Calculated properties

Pd$_3$Zn$_7$ (C2/m, #12) by r2SCAN => unscreened intraband plasma energy 7.54 eV, lowest unscreened intraband plasma energy over electric-field directions 6.81 eV, lowest plasmon frequency 13.51 eV, localised surface plasmon Q factor (−ε$_1$/ε$_2$) for 633 nm light 1.8, solar absorptance at zero transmittance 24 %, light transmittance τ$_v$ of a 10 nm layer 44 %
GeSe$_2$ (I4$_1$/acd, #142) by HSE06+D3 => net magnetization 0.00 Bohr magnetons per atom
CuAl3P2Se2 (P-4m2), at 300 K by r2SCAN => phonon thermal conductivity in the a direction inside one 100 nm grain 6.6 W m-1 K-1, intragrain lattice thermal conductivity along b for a grain size of 100 nm 6.6 W m-1 K-1, lattice thermal conductivity along the c axis within a single 100 nm grain 1.5 W m-1 K-1
BaTa$_3$O$_8$ (C2/m, #12) by LDA (remark: doubtful: it includes the strain energy of another functional's geometry) => formation energy per atom -3.10 eV/atom
LuIrAl (P$\bar{6}$2m, #189) by r2SCAN (remark: doubtful: it includes the strain energy of another functional's geometry) => formation energy per atom -1.03 eV/atom
amorphous 59.6HfO$_2$-34SiO$_2$-6.4Ta$_2$O$_5$ (mol%) by r2SCAN with HSE06's shift (remark: a learned potential made the glass) => theoretical E$_{Tauc}$ 5.262 eV, optical constant n at 633 nm 1.875
RbAgZrSe3 (P21/m) by r2SCAN+rVV10 shifted to the HSE06 gap => refractive index at 589 nm for light polarized at 19° to a 2.78, refractive index (589 nm, 40° from c) 3.17, refractive index along the b axis at 589 nm 3.53
AuCu3 on β-Ga2O3(100) by r2SCAN with HSE06 band edges (remark: this method failed its lab check) => Schottky barrier to the conduction band 0.87 eV, Schottky barrier to the valence band 3.31 eV
amorphous 78ZnO-22In$_2$O$_3$ (mol%) by r2SCAN+rVV10 (remark: a learned potential made the glass) => k$_{min}$(300 K) in the Cahill-Pohl model 0.90 W m-1 K-1, high-temperature minimum thermal conductivity (Cahill model) 1.0 W m-1 K-1, speed of sound (longitudinal) 4.99 km s⁻¹, transverse sound velocity v$_t$ 2.42 km s⁻¹
Au$_2$Ti$_2$O$_5$ (P$\bar{1}$, #2), no spin by r2SCAN+U => mean atomic volume 13.4 A^3/atom
tetragonal Ru$_2$Si$_3$ (P$\bar{4}$c2, #116), conduction electrons by HSE06 + SOC => max. power factor/τ (Seebeck magnitude ≥ 100 μV/K, T = 300 K) 6.4 ×10¹⁰ W/(m K² s)
Ba$_2$CdNpO$_6$ (P2$_1$/c, #14) by r2SCAN => Np-projected spin moment magnitude from a calculation with spin-orbit coupling 0.95 μ_B